Computed values

DFT (r2SCAN) predicts that Co2As (Pnma) has a unit cell volume of 145.4 Å³ and a number of formula units Z of 4.
DFT (LDA) predicts that L12 ZrRh3 has a unit cell volume (4 atoms) of 58.33 Å³.
DFT-PBEsol gives GaAl2NAs2 (Imm2) a unit cell volume (12 atoms) of 217.4 Å³.
rev-vdW-DF2 gives SnICl (Pmn21) a unit cell volume (Z = 2) of 186.5 Å³ and a volume per atom of 31.08 Å³.
DFT (r2SCAN) gives Ge7C (Pmn21) a unit cell volume of 317.8 Å³ and a number of atoms in the cell of 16.
SOGGA11 predicts that ZnHgSe2 (Cm) has a unit cell volume of 449.7 Å³ and a number of atoms in the cell of 16.
DFT-PBEsol predicts that TiVN2 (Pmm2, No. 25) has a unit cell volume of 35.97 Å³ and a number of atoms in the cell of 4.
DFT (r2SCAN) gives Mg2Pt13Ag5 (R-3m, No. 166) a unit cell volume (hexagonal axes, 120 atoms) of 1874 Å³.
MACE-MPA-0 (machine-learned potential) gives PdCd2Zn (Pmm2) a unit cell volume of 71.71 Å³ and a number of formula units Z of 1.
DFT (r2SCAN) predicts that HfTa2V3N6 (P-6m2, No. 187) has a unit cell volume of 117.1 Å³, a number of formula units Z of 1 and a volume per atom of 9.758 Å³.
r2SCAN+rVV10 predicts that LiNbO3-type lithium metatantalate has a unit cell volume (hexagonal axes) of 312.0 Å³, a number of atoms in the cell of 30 and a volume per atom of 10.40 Å³.
DFT (r2SCAN) predicts that NiRhCu8 (P2/m, No. 10) has a unit cell volume of 116.1 Å³, a number of atoms in the cell of 10 and a volume per atom of 11.61 Å³.
hybrid DFT (HSE06) predicts that WGaS4 (C2/m, No. 12) has a unit cell volume of 463.8 Å³ and a number of formula units Z of 4.
r2SCAN+U predicts that BiCd2FeO6 (P21/c, No. 14) has a unit cell volume of 242.4 Å³ and a number of atoms in the cell of 20.
SevenNet-l3i5 (machine-learned potential) gives InFe3O6 (R3, No. 146) a unit cell volume (hexagonal axes, 30 atoms) of 336.2 Å³ and a volume per atom of 11.21 Å³.
DFT (r2SCAN) predicts that Mn3InC (Pm-3m) has a unit cell volume of 68.15 Å³, a number of atoms in the cell of 5 and a volume per atom of 13.63 Å³.